Computed values

r²SCAN+rVV10 run on C12H26Cl2N6O12Pd (space group P-1) finished: Vzz(Cl) = 0.50 ×10²¹ V/m², η of the EFG at Cl = 0.90, modulus of the chlorine nuclear quadrupole coupling e²Qq/h = 0.980 MHz, highest ν_NQR(Cl) = 0.552 MHz
DFT-r2SCAN run on Ca5(AsO4)3F (space group P-1) finished: Vzz(F) = -2.47 ×10²¹ V/m², η of the EFG at F = 0.04
DFT-r2SCAN run on lithium yttrium fluoride LiYF4 (space group I41/a, tetragonal) finished: cohesive energy = 5.59 eV/atom
DFT-r2SCAN run on YSc2Ni3 intermetallic (space group P4/mmm, tetragonal) finished: stiffness coefficient c11 = 165 GPa, stiffness coefficient c12 = 74.1 GPa, stiffness coefficient c13 = 77.2 GPa, stiffness coefficient c33 = 170 GPa, stiffness coefficient c44 = 39.4 GPa, stiffness coefficient c66 = 46.7 GPa
DFT-HSE06 run on NpSi3 (space group P4/mmm) finished: total magnetic moment per atom = 0.00 μ_B/atom
DFT-r2SCAN run on La2Cu7Al12 intermetallic (space group P-3, trigonal) finished: Al 3p orbital occupancy per atom = 2.3, Al 3p-band center vs. EF (occupied states) = -3.60 eV
DFT-HSE06 run on beta-GeSe2 (space group P21/c, monoclinic), oxygen atom occupying a selenium lattice site, reduced coordinates (0.43, 0.17, 0.4), position 4e (remark: further charges may be stable) finished: (0/-2) CTL above the VBM = 2.51 eV, (0/-2) CTL below the CBM = 0.00 eV
r²SCAN shifted to the HSE06 gap run on potassium lead copper fluoride K2PbCuF8 (space group P-1, triclinic) finished: long-wavelength refractive index = 1.47, ion-clamped dielectric constant = 2.15, 589 nm refractive index = 1.48, double refraction at long wavelengths = 0.068, birefringence value (Δn) at λ = 589 nm = 0.073, νd = 46
HSE06+D3 run on orthorhombic SiS2 finished: calculated E_gap = 3.75 eV
DFT-r2SCAN run on ScPd14In intermetallic (space group P4/mmm, tetragonal) finished: mean atoms-in-molecules (AIM) basin volume for Sc = 9.7 Å^3, mean atoms-in-molecules (AIM) basin volume for Pd = 15.9 Å^3, mean atoms-in-molecules (AIM) basin volume for In = 14.1 Å^3
r²SCAN + SOC run on barium titanium oxide Ba2Ti7O16 (space group R-3, rhombohedral), hole transport finished: S (600 K, doping 1e+18 cm⁻³) = 810 μV K⁻¹, S (600 K, doping 1e+19 cm⁻³) = 612 μV K⁻¹, S (600 K, doping 1e+20 cm⁻³) = 413 μV K⁻¹, S (600 K, doping 1e+21 cm⁻³) = 214 μV K⁻¹
EAM (force field) run on MoNi4 intermetallic (space group R-3m, rhombohedral) (remark: without LO-TO splitting) finished: ω_max(Γ) = 289 cm-1
Boltzmann equation in r²SCAN, with Hf's mass set to 45 run on Hf3CO4 (space group Cmcm, orthorhombic), temperature: 300, mass of: Hf, mass: 45.0 finished: off-diagonal share of the phonon thermal conductivity at 300 K from r2SCAN Boltzmann transport with one atomic species assigned a different mass = 3.00 %, four-phonon contribution to the total scattering rate of heat-carrying phonons at 300 K with one element's mass modified (BTE, r2SCAN) = 7.0 %, phonon mean free path at 50% cumulative lattice thermal conductivity at 300 K (BTE, r2SCAN, one element's mass changed) = 88.1 nm, lattice thermal conductivity along the a axis at 300 K from the Boltzmann transport equation in r2SCAN with the atomic mass of one element changed = 17.72 W/mK, b-axis lattice thermal conductivity at 300 K (BTE, r2SCAN) with the atomic mass of one element changed = 15.41 W/mK, κph ∥ c (300 K, phonon BTE, DFT-r2SCAN, modified mass for one element) = 18.67 W/mK
DFT-PBEsol run on PdCuO2 (space group R-3m) finished: minimum optical phonon frequency ω_min at the Γ point (imaginary modes negative) = 152.3 cm-1
DFT-r2SCAN run on KEr(SO4)2 (space group P21/c, monoclinic), temp. 300 K finished: cutoff frequency for 50% of the phonon heat transport = 44 cm-1
DFT-r2SCAN run on Ti6AuSn intermetallic (space group Pm-3, cubic) finished: DOS at the Fermi level = 0.61 per eV per atom